Calculated properties

With r2SCAN+rVV10, we obtain for SrIn$_{2}$As$_{2}$ (P6$_{3}$/mmc) a unit-cell volume (Z = 2) of 280.8 Å³. With r²SCAN, we obtain for NiAgCuAl$_{5}$ (P3m1) a unit-cell volume of 119.2 Å³ and a number of formula units Z of 1. With MEAM (force field), we obtain for Mn$_{2}$FeNi (P4/mmm) a unit-cell volume of 94.84 Å³ and a number of formula units Z of 2. Calculations on Sn$_{4}$Se$_{3}$Te (Cmmm) with PET-OMat-S (machine-learned potential) yield a unit-cell volume of 464.7 Å³, a number of atoms in the cell of 16 and a volume per atom of 29.04 Å³. Calculations on AuAg (C2/m) with HSEsol yield a unit-cell volume (4 atoms) of 67.34 Å³. Calculations on CsSr$_{2}$Cr$_{2}$F$_{11}$ (I4/mmm) with r2SCAN+U yield a unit-cell volume (Z = 2) of 506.2 Å³. Calculations on Bi2SnSe4 (R-3m) with r2SCANh yield a unit-cell volume (hexagonal axes) of 616.1 Å³ and a number of formula units Z of 3. Calculations on KLaSn$_{2}$O$_{6}$ (I$\bar{4}$2m) with GGA-PBEsol yield a unit-cell volume of 265.2 Å³ and a number of atoms in the cell of 20. With AM05, we obtain for hexagonal close-packed Mg a unit-cell volume of 45.20 Å³ and a number of atoms in the cell of 2. With r²SCAN, we obtain for BaFe$_{2}$Sb$_{2}$ (I4/mmm) a unit-cell volume of 259.8 Å³ and a number of atoms in the cell of 10. With SOGGA11, we obtain for NbCrB$_{8}$ (C2/m) a unit-cell volume (20 atoms) of 168.8 Å³ and a volume per atom of 8.439 Å³. Calculations on TlGaO$_{2}$Cl$_{2}$ (C2/c) with SCAN+rVV10 yield a unit-cell volume (Z = 4) of 442.8 Å³.